First-principles data

[DFT (r2SCAN)] Na3Au5S4 in R-3m, (10-11) surface: surface ionisation energy = 4.50 eV
[hybrid DFT (HSE06)] Tb₂BaS₄(001) surface in Pnma, orthorhombic, S termination above BaS, from the bulk band edges (remark: 4f levels left out): surface ionisation energy = 6.20 eV
[DFT (r2SCAN)] BaPbB₂O₆(101̄4) surface in R3̄, rhombohedral: surface ionisation energy = 6.05 eV
[DFT (r2SCAN)] GaO in P41212, (100) surface, ending in GaO over Ga, from the bulk band edges: surface ionisation energy = 6.89 eV
[DFT (r2SCAN)] K₃CO₃F(112̄0) surface in R3̄c, rhombohedral, 2 K termination above O, from the bulk band edges: surface ionisation energy = 3.78 eV
[rSCAN] cubic Mg₂Ge(110) surface, 6.7 Å slab: surface ionisation energy = 4.20 eV
[r2SCAN+rVV10] BeTe(112̄0) surface in P6₃mc, hexagonal: surface ionisation energy = 5.62 eV
[hybrid DFT (HSE06)] MnLaN₂(001) surface in Pmmn, orthorhombic, N termination above La, from the bulk band edges: surface ionisation energy = 3.25 eV